{"compound": "ordered Mg0.5Cd0.25Zn0.25Se", "space_group": "I-42m, no. 121", "method": "r²SCAN+rVV10", "lattice thermal conductivity along a at 300 K by the Boltzmann equation in r2SCAN [W/(m K)]": 7.61, "lattice thermal conductivity along b at 300 K by the Boltzmann equation in r2SCAN [W/(m K)]": 7.61, "lattice thermal conductivity along c at 300 K by the Boltzmann equation in r2SCAN [W/(m K)]": 6.27, "free path beyond which half of the heat is carried at 300 K by the Boltzmann equation in r2SCAN [nm]": 115.4, "mean lattice thermal conductivity with one isotope of each element at 300 K by the Boltzmann equation in r2SCAN [W/(m K)]": 7.42, "share of the heat-carrying phonons' scattering that is by four-phonon collisions in r2SCAN with dispersion forces at 300 K [%]": 17}
{"compound": "KSe", "space_group": "P-6m2, no. 187", "method": "r²SCAN", "volume [Å³/atom]": 34.8}
{"compound": "Ca3Er2PuN6", "space_group": "C2/m", "method": "r²SCAN", "electron density of states mass [m_e]": 6.3, "effective density of conduction states at 300 K [per cm³]": 4e+20, "distance to the next conduction band of its spin [eV]": 0.00, "distance to the conduction bottom of the other spin [eV]": 0.70, "hole mass [m_e]": 1.3, "hole density of states mass [m_e]": 1.3}
{"compound": "BaSnS3", "space_group": "Cmcm", "method": "HSE06", "computed smallest direct gap [eV]": 0.920, "hole mass (harmonic mean over directions) [m_e]": 0.643}
{"compound": "Pt5Pd2La2Sb", "space_group": "P4/mbm, no. 127", "method": "r²SCAN", "interband ε2 (0.5 eV)": 42, "interband ε2 (0.75 eV)": 45, "interband ε2 (1 eV)": 40, "interband ε2 (1.25 eV)": 36, "interband ε2 (1.5 eV)": 30, "interband ε2 (2 eV)": 26}
{"compound": "Au5Ca2Ge2", "space_group": "P4/mmm, no. 123", "method": "r²SCAN", "formation energy [eV/atom]": -0.49}
{"compound": "RhGa contact on GaAs(110)", "method": "r²SCAN with HSE06 band edges", "remark": "this method failed its lab check", "electron barrier [eV]": 0.70, "hole barrier [eV]": 0.53}
{"compound": "baddeleyite-type TiO2", "space_group": "P21/c", "system": "(010) surface, 4.9 Å film", "measured": "TiO2 (rutile, P42/mnm): mean surface energy 2.2 J/m² (calorimetry)", "method": "PBEsol", "surface energy [J/m2]": 1.79}
{"compound": "ZnPd2Nb", "space_group": "P4/mmm, no. 123", "method": "r²SCAN", "electrons per atom (filled shells, Nb 4d)": 4.2, "band centre from the Fermi level (filled shells, Nb 4d) [eV]": -2.27, "electrons per atom (filled shells, Pd 4d)": 9.3, "band centre from the Fermi level (filled shells, Pd 4d) [eV]": -3.58, "electrons per atom (filled shells, Zn 3d)": 10, "band centre from the Fermi level (filled shells, Zn 3d) [eV]": -7.49}
{"compound": "PaCs3Se4", "space_group": "Cmmm, no. 65", "method": "r²SCAN+rVV10", "energy above hull [meV/atom]": 0.0, "cohesive energy [eV/atom]": 4.05, "density [g/cm³]": 5.07, "formation energy with spin-orbit coupling [eV/atom]": -1.555}
{"compound": "PtNi4Hf", "space_group": "F-43m, no. 216", "method": "r²SCAN", "magnetisation [T]": 0.20, "spin polarisation at Fermi level [%]": -44}
{"compound": "PtNa3F7", "space_group": "Cm, no. 8", "method": "r²SCAN", "computed least direct gap [eV]": 2.84, "computed band gap with spin-orbit coupling [eV]": 2.79}
{"compound": "SnBiF5", "space_group": "Cm, no. 8", "method": "r²SCAN shifted to the HSE06 gap with spin–orbit coupling", "onset of direct absorption at 1 per μm [eV]": 3.67, "computed onset above band gap [eV]": 0.15, "onset of direct absorption at 10 per μm [eV]": 4.93, "direct absorption at 589 nm [per μm]": 0.00, "efficiency of an ideal solar cell 0.5 μm thick by direct absorption [%]": 0.6}
{"compound": "BeBa3ON2", "space_group": "P4/mmm, no. 123", "method": "r²SCAN", "volume [Å³/atom]": 20.7}
{"compound": "MgNa3K3Br8", "space_group": "R-3m, no. 166", "method": "r²SCAN+rVV10", "mean Bader charge (K) [e]": 0.83, "mean Bader charge (Na) [e]": 0.88, "mean Bader charge (Mg) [e]": 1.72, "mean Bader charge (Br) [e]": -0.86}
{"compound": "AuCl3", "space_group": "P21/c, no. 14", "method": "HSE06+D3(BJ)", "computed smallest direct gap [eV]": 2.519, "median energy of the optical transitions [eV]": 6.011}
{"compound": "BiIn5Se", "space_group": "C2/m, no. 12", "method": "r²SCAN+rVV10", "net magnetic moment [μB/atom]": 0.00}
{"compound": "Al4Ni2HfLa", "space_group": "Amm2, no. 38", "method": "r²SCAN", "absorption of a small sphere in water (400 to 700 nm) [μm²/μm³]": 14, "absorption of a small sphere in water (700 to 1350 nm) [μm²/μm³]": 4.2}
{"compound": "Ca2Pd2Pt4P", "space_group": "I4/mmm", "method": "r²SCAN", "remark": "elastically unstable", "elastic constant (C11) [GPa]": 114, "elastic constant (C12) [GPa]": 221, "elastic constant (C13) [GPa]": 114, "elastic constant (C33) [GPa]": 191, "elastic constant (C44) [GPa]": -23.5, "elastic constant (C66) [GPa]": 33.8}
{"compound": "Ba2LaBiO6", "space_group": "C2/m", "measured": "optical gap 1.77 eV (monoclinic double perovskite, powder, diffuse reflectance)", "method": "HSE12", "computed smallest direct gap [eV]": 4.497}
{"compound": "CuAg2CaBa2F14", "space_group": "C2/c, no. 15", "method": "r²SCAN+U", "formation energy [eV/atom]": -2.69}
{"compound": "Fe3MnSi8", "space_group": "P4/mmm, no. 123", "system": "(100) surface, outermost layer MnFe3, subsurface 8 Si", "method": "r²SCAN", "work function [eV]": 4.16}
{"compound": "GaHf4P", "space_group": "I422, no. 97", "method": "WC", "computed band gap [eV]": 0.00}
{"compound": "AlNiCu2S4", "space_group": "C2, no. 5", "method": "r²SCAN", "volume [Å³/atom]": 17.8}
{"compound": "Au3Ag5S4", "space_group": "P1, no. 1", "method": "r²SCAN shifted to the HSE06 gap", "computed onset above band gap [eV]": 0.45, "onset of direct absorption at 10 per μm [eV]": 2.20, "direct absorption at 589 nm [per μm]": 7.3, "efficiency of an ideal solar cell 0.5 μm thick by direct absorption [%]": 19.3}
{"compound": "CdAgRhH6", "space_group": "F-43m", "method": "PBEsol", "remark": "without LO-TO splitting", "highest zone-center phonon frequency [cm-1]": 1937}
{"compound": "ordered Zr1.5Ti0.5CSb", "space_group": "P3m1, no. 156", "method": "r²SCAN", "absorption of a small sphere in water (400 to 700 nm) [μm²/μm³]": 17, "absorption of a small sphere in water (700 to 1350 nm) [μm²/μm³]": 5.4}
{"compound": "C14H24LiP", "space_group": "P-1, no. 2", "method": "r²SCAN+rVV10", "formation energy [eV/atom]": -0.12}
{"compound": "Co2Fe3Mn3", "space_group": "Pmm2, no. 25", "system": "1 + 1 superlattice", "method": "PET-OMat-S (machine-learned potential)", "formation energy [eV/atom]": 0.00}
{"compound": "SrPdNiAl5", "space_group": "Imm2", "system": "(100) surface, 10.1 Å film", "method": "r²SCAN", "mean distance to the nearest neighbour [Å]": 2.512, "distance between the film's outermost nuclei [Å]": 8.224, "shortest distance between two atoms [Å]": 2.274}
{"compound": "Sr2SnRuO6", "space_group": "Fm-3m", "method": "r²SCAN", "nearest neighbours (Ru–O) [Å]": 1.98, "nearest neighbours (Sn–O) [Å]": 2.02, "nearest neighbours (Sr–O) [Å]": 2.83}
{"compound": "IrPdSr3O6", "space_group": "C2/c, no. 15", "method": "r²SCAN", "mean Bader basin volume (Sr) [Å³]": 16.2, "mean Bader basin volume (Pd) [Å³]": 17.3, "mean Bader basin volume (Ir) [Å³]": 11.8, "mean Bader basin volume (O) [Å³]": 13.1}